With r²SCAN, we obtain for an interstitial He atom in Ta₃W in Immm a binding energy of a single interstitial He atom of -3.86 eV, a ΔV on adding one He atom of 4.9 Å3 and a Δμ_tot of the cell upon incorporation of a single He atom of 0.00 Bohr magnetons.